- Cu3GaAl2Se6 (space group C2), N on Se's site, site 4c at 0.08 0.38 0.67: r2SCAN with HSE06 band edges acceptor ionization energy (0/−) 0.08 eV, (0/−) level's depth below the conduction band minimum 1.83 eV
- URuGa (space group P-62m), (10-10) surface, 11.6 Å film: r²SCAN density of states N(E) averaged over approximately E$_F$ ± 0.2 eV 1.062 states/eV per atom, electron spin polarization in an energy window around E$_F$ 26.11 %, maximum atom-resolved spin moment 2.089 μ_B
- La$_2$Ag$_6$Al$_9$ (space group #191): r²SCAN absorption cross section per unit volume of a small sphere in water from 400 to 700 nm 17 μm²/μm³, absorption cross section per unit volume of a small sphere in water from 700 to 1350 nm 4.7 μm²/μm³
- baddeleyite-type hafnium dioxide, La–S complex (LaHf–SO): HSE (remark: the host may rearrange around La_Hf–S_O(+7); La_Hf–S_O(+7) may not be converged; a level of La_Hf–S_O may be missing) total magnetization for charge state q = +7 0 μ_B
- NaTbO$_2$ (space group #141): r²SCAN (remark: without LO-TO splitting) highest Γ-point phonon frequency 420 cm^-1
- Mg$_2$OSe (space group #59): r²SCAN energy above the convex hull 71 meV/atom, energy of cohesion 4.35 eV atom⁻¹, density 3.95 g cm⁻³
- Ag$_6$Zn$_3$In (space group #11): r²SCAN N(E$_F$) 0.26 per eV per atom
- La2Cu3InSn4 (space group P-4m2), 119Sn Mössbauer spectrum: r²SCAN average isomer shift relative to CaSnO$_3$ or SnO$_2$ 1.85 mm/s